DFT results

Calculations on C16H24Br2O8 in P-1 with r2SCAN+rVV10 yield an energy above the ground-state hull of 201 meV per atom, an atomization energy per atom of 4.50 eV atom⁻¹ and a crystallographic density D_x of 1.78 g/cm^3.
With r2SCAN+rVV10, we obtain for C12H10O2S2 in P2_1/c an energy above the ground-state hull of 209 meV per atom, an atomization energy per atom of 5.02 eV atom⁻¹ and a crystallographic density D_x of 1.56 g/cm^3.
With r2SCAN+rVV10, we obtain for InCl in Cmcm an energy above the ground-state hull of 7 meV per atom, an atomization energy per atom of 2.98 eV atom⁻¹ and a crystallographic density D_x of 4.44 g/cm^3. Experimentally, InCl (Cmcm) has a density of 4.07 g/cm³ (α (red, orthorhombic)). Experimentally, InCl (P213) has a cohesive energy of 2.95 eV per atom.
With DFT (r2SCAN), we obtain for Ca7NbSi4O17F in Pc an energy above the ground-state hull of 0.0 meV per atom, an atomization energy per atom of 6.31 eV atom⁻¹ and a crystallographic density D_x of 3.29 g/cm^3. In experiments on it, the density is 3.32 g/cm³ (niocalite, measured specific gravity, natural crystal).